Y2Ni5B4 [C2/m]
functional: r2SCAN
shear modulus μ: 82.8 GPa
modulus of elasticity: 213 GPa
Poisson's coefficient ν: 0.29
theoretical density: 6.59 g/cm³
B: 167 GPa
universal anisotropy index A^U: 0.63